Simulation summary

CoNi6Pt (space group P-6m2) by r²SCAN => cell volume per atom 11.3 Å^3/atom
CoMn3N4 (space group Pm-3m) by r²SCAN => theoretical bandgap energy 0.00 eV
Lu3Y13O24 (space group P1) by r²SCAN (remark: signs depend on the cell's orientation) => piezoelectric stress constant (e21) -0.01 C/m², piezoelectric stress constant (e22) -0.03 C/m², piezoelectric stress constant (e23) 0.01 C/m², piezoelectric stress constant (e24) 0.01 C/m², piezoelectric stress constant (e25) 0.01 C/m², piezoelectric stress constant (e26) 0.01 C/m²
Mg1 Rh1 Ru1 Zr1 (space group F-43m, no. 216) by r²SCAN => bulk modulus K 163 GPa
Ni1 V8 (space group I4/mmm, no. 139) by MEAM (force field) => bulk modulus K 170 GPa
CuSeO4·H2O (space group P-1, no. 2) by r2SCAN+U => distance between the nearest hydrogen and oxygen atoms 0.98 angstrom, distance between the nearest selenium and oxygen atoms 1.63 angstrom, distance between the nearest copper and oxygen atoms 1.94 angstrom
rock-salt TiC (space group Fm-3m) by r²SCAN => E_f -0.98 eV/atom; vs measured: formation enthalpy -184.6 kJ/mol
B4 Ba2 Ir1 Os3 (space group P-4m2, no. 115) by r²SCAN (remark: the magnetic order is undecided) => net magnetic moment μ 0.00 μ_B/atom
Au6 La1 Sr2 (space group P6/mmm, no. 191) by r²SCAN => cell volume per atom 25.0 Å^3/atom
CaMn2F10 (space group C2) by HSE06 => optical permittivity ε_opt 2.31, RI 1.52, Δn 0.015, normal-incidence reflectance below the band gap 0.043, electronic dipole polarizability 13.6 Å³ per formula unit
Ca1 Ni1 Si2 (space group R-3m, no. 166) by r²SCAN => cell volume per atom 17.4 Å^3/atom
PdAu2In4 (space group R-3m) by vdW-DF-C09 => E_f -0.21 eV/atom
Ag1 Ni1 Ru2 (space group Cmmm, no. 65), Ir_Ru defect, 1/18 substitution by HISS (remark: doubtful: the cells may differ in a second way, such as a distortion that only some of them made, so their differences needn't come from the stated change) => DOS within ~0.4 eV of E_F 0.564 states/eV per atom
Ir1 Nb5 (space group Cmmm, no. 65) by r²SCAN => cell volume per atom 17.2 Å^3/atom
monoclinic Ga2O3, N_O–Ti_Ga by HSE06 (remark: shallow levels aren't counted) => q_min (most negative stable charge) 0 e
ordered BeTe0.6Se0.4 (space group I-4m2, no. 119), Va_Be defect, 2a site at (0, 0, 0) by HSE06 (remark: further charges may be stable) => (-/2-) defect level above the top of the valence band 0.55 eV, (-/2-) defect level below the bottom of the conduction band 2.11 eV
ordered Ga0.75Al0.25P0.5Sb0.5 (space group Cmm2, no. 35) by PBEsol => S-wave velocity of the polycrystalline material 2.857 km/s, Debye characteristic temperature from elastic data 326.9 K
Sr4BiPO (space group I4mm) by r2SCAN and r2SCAN+rVV10 (remark: signs depend on the cell's orientation) => ionic Pockels coefficient r13 1.57 pm/V, ionic Pockels coefficient r33 -0.47 pm/V, ionic Pockels coefficient r51 0.77 pm/V
Ag2 Br8 Na1 Pt1 (space group P2/m, no. 10) by r2SCAN+rVV10 => interband part of Im ε(ω) at a photon energy of 0.5 eV 7.6, interband part of Im ε(ω) at a photon energy of 0.75 eV 1.5, interband part of Im ε(ω) at a photon energy of 1 eV 0.90, interband part of Im ε(ω) at a photon energy of 1.25 eV 1.3, interband part of Im ε(ω) at a photon energy of 1.5 eV 1.9, interband part of Im ε(ω) at a photon energy of 2 eV 2.5
Au1 In2 Sn1 (space group P-3m1, no. 164) by PBEsol => E_f -0.16 eV/atom
BaGa2Se4 (space group Cccm) by r²SCAN => ρ 4.77 g/cm^3, decomposition energy (negative if stable) -38 meV per atom, E_coh per atom 3.83 eV/atom; vs measured: density 4.78 g/cm³ (SrAl2Se4 type, directly measured density)
Au1 Cu1 La6 (space group I4/mmm, no. 139) by r²SCAN => average volume of lanthanum atoms by Bader partitioning 32.5 Å³, average volume of copper atoms by Bader partitioning 26.9 Å³, average volume of gold atoms by Bader partitioning 33.2 Å³
F6 Hf1 Li2 (space group P-31m, no. 162), Mg_Li defect, at the defect's most favorable μ limit by r2SCAN with HSE06 band edges (remark: further charges may be stable) => charge-state +1 formation energy (E_F at the VB maximum) -6.96 eV, charge-state 0 formation energy (E_F at the VB maximum) 0.89 eV
Br1 Cl2 I3 Nb1 Tl1 (space group P1, no. 1) by vdW-DF-cx => ρ 4.83 g/cm^3, decomposition energy (negative if stable) 34 meV per atom